Simulation summary

NiNb2 (Cmmm, orthorhombic), Cmmm ordering / LDA (remark: doubtful: it includes the strain energy of another functional's geometry) / energy per atom referenced to the Fmmm atomic arrangement 93.39 meV per atom